DFT results

formula; space group; theory; volume of the conventional unit cell (4 atoms) [Å³]; volume per atom [Å³]
Mg2PdAg; P4/mmm; DFT (r2SCAN); 67.56; 16.89